formula & space group & theory & result \\
\hline
cubic ZnLaSrSbO₆ & F4̄3m, no. 216 & PBE & unit-cell volume 525.2 Å³; number of formula units Z 4 \\
BaRh2S6 & P-31m & PET-OMAD-S (machine-learned potential) & unit-cell volume 185.7 Å³; number of atoms in the cell 9 \\
cubic ZrCe₃O₈ & Pm3̄m, no. 221 & r²SCAN & unit-cell volume (12 atoms) 153.2 Å³; volume per atom 12.77 Å³ \\
monoclinic WSnO₅ & C2, no. 5 & PET-OMat-S+D3(BJ) (machine-learned potential) & unit-cell volume (Z = 4) 339.8 Å³ \\